Calculated properties

CaMn₂PN in No. 63 / r2SCAN meta-GGA / E_hull 0.0 meV atom⁻¹ / cohesive energy per atom 4.31 eV per atom / calculated density 4.46 g/cm^3
CoPSe in No. 61, As on the Se site / HSE06 hybrid DFT / acceptor ionization energy (0/-) 0.01 eV / (0/-) level's depth below the conduction band minimum 1.45 eV
LaPt₃B (lanthanum platinum boride) in No. 99 / r2SCAN meta-GGA / B quadrupolar coupling constant CQ (absolute value) 0.605 MHz / highest ν_NQR(B) 0.303 MHz
Cd(C2H6OS)2(SCN)2 in P-1 / r2SCAN+rVV10 shifted to the HSE06 gap / E_onset (direct absorption, α = 1/μm) 5.31 eV / computed absorption onset relative to the band gap 0.10 eV / E_onset (direct absorption, α = 10/μm) 5.60 eV / α at 589 nm (direct transitions only) 0.00 per μm / ideal solar cell efficiency for a 0.5 μm thick absorber with direct absorption only 0.0 %
YMgAg in P-62m, dilute P solute / r2SCAN meta-GGA (remark: it replaces Ag; with a chemical potential of -0.63 eV for the replaced atom) / enthalpy of solution from the pure element -3.03 eV
Mn₂N₃ (manganese nitride) in No. 61 / r2SCAN meta-GGA / maximum on-site magnetic moment 1.56 Bohr magnetons / saturation magnetization 0.00 T / spin polarization ratio at the Fermi energy (absolute value) 0.00 % / energy of the lowest non-ferromagnetic order relative to the ferromagnetic state -10.6 meV per magnetic atom
MgSiN2 in Pmc21, (110) surface / r2SCAN meta-GGA / surface formation energy 1.8 J/m2
Cs-Hg compound CsHg in No. 2, (100) facet, outermost layer Cs, subsurface Cs and Hg / r2SCAN meta-GGA / surface formation energy 0.1 J/m2